Crystal	Symmetry	Method	me*[010] [m₀]	Effective mass of electrons at an angle of 14° to the crystallographic c axis [m₀]	mn* at 14° to the bc-plane normal [m₀]
In2S3	C2/m	r2SCAN+rVV10	0.19	0.21	0.28